Compound; Space group; System; Method; Remark; Result
cubic SrN2O6(111)/hexagonal SrIn2P2(0001) junction; -; -; r²SCAN+rVV10; -; "work of separation 0.616 J/m^2; minimum distance across the interface d_min 2.33 Å; potential step due to the interface dipole 0.378 eV"
KAu3SeS; No. 156; -; r²SCAN+rVV10; -; "mh* (ab plane) 0.36 m0; hole effective mass along the c axis 0.93 m0"
iridium antimonide (IrSb2); No. 14; point defect H_i; r²SCAN with HSE06 band edges; further charges may be stable; "(+/-) charge transition level above the VBM 0.63 eV; (+/-) charge transition level below the CBM 0.13 eV"
yttrium magnesium aluminum sulfide (YMgAlS4); No. 74; calculated at 600 K; DFT (r2SCAN); -; "frequency at 50% cumulative lattice thermal conductivity 50 cm^-1; frequency at 90% cumulative lattice thermal conductivity 146 cm^-1"
thallium uranium bromide (TlUBr5); No. 15; -; r²SCAN+U shifted to the HSE06 gap; -; "photon energy hν at the 1 per micron onset of direct absorption 3.48 eV; calculated absorption onset relative to the band gap 0.35 eV; photon energy hν at the 10 per micron onset of direct absorption 3.85 eV; 589 nm absorption coefficient due to k-conserving transitions 0.00 per μm; limiting efficiency of a 0.5-micrometre-thick solar cell based on the direct absorption spectrum 1.2 %"
SrZnAsF; No. 129; -; HSE06 with spin–orbit coupling; -; ni(900 K) 9.1e+15 cm^-3
CmTeI; No. 59; -; r²SCAN+rVV10; -; "in-plane electron effective mass 2.0 m0; DOS effective mass md* of the conduction band 4.1 m0; CB effective density of states at room temperature 2e+20 cm^-3; separation between the lowest conduction band and the next one of the same spin 0.00 eV; hole effective mass mp* 0.79 m0; hole effective mass parallel to the layers 0.53 m0"
strontium lanthanum nickel boride (SrLaNi8B2); No. 191; -; DFT (r2SCAN); -; calculated band gap 0.0 eV
RbCuInCl6; C2; -; r²SCAN+rVV10; -; site-projected magnetic moment of Cu 0.59 μB
Cd3SeS2; No. 43; -; r²SCAN+rVV10; -; bulk modulus 60 GPa
barium titanium oxide (BaTi2O5); No. 5; -; DFT (r2SCAN); -; "elastic stiffness C11 252 GPa; elastic stiffness C12 98.7 GPa; elastic stiffness C13 94.3 GPa; elastic stiffness C22 229 GPa; elastic stiffness C23 98.9 GPa; elastic stiffness C33 154 GPa"
ordered Ag7Sn0.5Ge0.5; No. 38; -; DFT (r2SCAN); -; D(E) averaged from about 0.4 eV below to about 0.4 eV above EF 0.279 states/eV per atom
lanthanum tantalum oxide (LaTaO4); No. 141; -; DFT (r2SCAN); -; lowest ω_opt(Γ) (< 0 if imaginary) 80.59 cm^-1
C2H3ClCuN; No. 62; -; r²SCAN and r²SCAN+rVV10; has imaginary modes; "optical dielectric constant 3.17; refractive index n 1.78; optical birefringence 0.310; reflectance R (hν < Eg) 0.079; electronic polarisability 9.66 Å³ per formula unit; wavenumber of the highest-lying longitudinal polar phonon 3123 cm^-1"
tetragonal WO3; No. 130; point defect V_O, 4c (0.25, 0.25, 0.5); r²SCAN with HSE06 band edges; "further charges may be stable; The perfect crystal gains by a distortion that a defect or a carrier set off in the larger supercell, so it is probably unstable at 0 K, and these numbers are for the undistorted form"; "(2+/+) charge transition level above the VBM 2.35 eV; (2+/+) charge transition level below the CBM 0.00 eV; (+/0) charge transition level above the VBM 2.35 eV; (+/0) charge transition level below the CBM 0.00 eV"
Pu2Br4F; R-3m; -; hybrid DFT (HSE06); -; calculated Eg (one spin channel) 5.80 eV